DFT results

orthorhombic Y₂IrPtIn₄ (space group Amm2, orthorhombic) by r2SCAN meta-GGA → g(E_F) 0.51 per eV per atom
rhombohedral Ti₂Pd₃In₂ (space group R-3m, rhombohedral) by r2SCAN meta-GGA → g(E_F) 0.48 per eV per atom
SmRh2 (space group Fd-3m) by r2SCAN meta-GGA → g(E_F) 0.43 per eV per atom
tetragonal CaPd₄Ag₈ (space group I4/mmm, tetragonal) by r2SCAN meta-GGA → g(E_F) 0.27 per eV per atom
tetragonal TiCuAl₂ (space group P4/mmm, tetragonal) by r2SCAN meta-GGA → g(E_F) 0.52 per eV per atom
orthorhombic La₃N₂Se (space group Cmcm, orthorhombic) by r2SCAN meta-GGA → g(E_F) 0.36 per eV per atom
hexagonal Pd₃Al₂ (space group P6₃/mmc, hexagonal) by r2SCAN meta-GGA → g(E_F) 0.23 per eV per atom
tetragonal Ca₂Ni₄PtGe₃ (space group P-4m2, tetragonal) by r2SCAN meta-GGA → g(E_F) 0.76 per eV per atom
orthorhombic Ca₃Pd₆Sn₅ (space group Pmmn, orthorhombic) by r2SCAN meta-GGA → g(E_F) 0.43 per eV per atom
Sc3Ag4Ge2 (space group P-62m) by r2SCAN meta-GGA → g(E_F) 0.39 per eV per atom
tetragonal Ta₂FeCo₉ (space group P4/mmm, tetragonal) by r2SCAN meta-GGA → g(E_F) 0.46 per eV per atom
La4SnSb2 (space group I-42d) by r2SCAN+rVV10 → g(E_F) 1.09 per eV per atom
MgPdGa5 (space group P4/mmm) by r2SCAN meta-GGA → g(E_F) 0.31 per eV per atom
tetragonal MgHfPd₂Bi₂ (space group I-42d, tetragonal) by r2SCAN meta-GGA → g(E_F) 0.024 per eV per atom
orthorhombic Ba₃Pd₂Ga₉ (space group Immm, orthorhombic) by r2SCAN meta-GGA → g(E_F) 0.38 per eV per atom
hexagonal Y₆NiGa₂ (space group P-62m, hexagonal) by r2SCAN meta-GGA → g(E_F) 0.70 per eV per atom